Computed values

## OsY6SrBr12 (space group R-3, No. 148)
r2SCAN+rVV10 results
field gradient Vzz (Sr): -2.04 ×10²¹ V/m²
field gradient's asymmetry (Sr): 0.00
quadrupole coupling size (Sr): 15.0 MHz
highest NQR line (Sr): 2.50 MHz
field gradient Vzz (Y): -5.80 ×10²¹ V/m²
field gradient's asymmetry (Y): 0.46

## zinc tantalate (space group Imm2, No. 44), absolute temperature 300 K
r2SCAN results
lattice thermal conductivity: 4.7 W/(m K)
isotopically pure lattice thermal conductivity: 4.7 W/(m K)
lattice thermal conductivity in 100 nm grains: 3.7 W/(m K)
lattice thermal diffusivity: 1.8 mm²/s
isochoric heat capacity: 2.64 MJ/(m³ K)
heat capacity weighted anharmonic linewidth percent of frequency: 4.3

## Ca2CoNi2As3 (space group Immm)
r2SCAN results
mean Bader basin volume (Ca): 13.0 Å³
mean Bader basin volume (Co): 13.1 Å³
mean Bader basin volume (Ni): 15.8 Å³
mean Bader basin volume (As): 22.2 Å³

## Ga3MoTi4 (space group I4/mmm, No. 139)
r2SCAN results
nearest neighbours (Ti–Ga): 2.68 Å
nearest neighbours (Ti–Mo): 2.71 Å

## stibioclaudetite (SbAsO3) (space group P21/c)
r2SCAN+rVV10 results
highest phonon frequency: 812 cm-1
highest longitudinal phonon frequency at gamma: 812 cm-1
mean phonon frequency: 334 cm-1
Debye temperature of the mean phonon frequency: 641 K
widest phonon gap: 59 cm-1
zero point energy: 62.2 meV/atom

## NiPd5Zn6 (space group Cmmm)
r2SCAN results
reflectance (450 nm): 51 %
reflectance (550 nm): 57 %
reflectance (633 nm): 62 %
reflectance (650 nm): 63 %

## In5AuSe8 (space group P-42m, No. 111)
r2SCAN+rVV10 results
volume: 28.0 Å³/atom

## AuPtMg2 (space group P4/mmm, No. 123)
r2SCAN results
bulk modulus: 110 GPa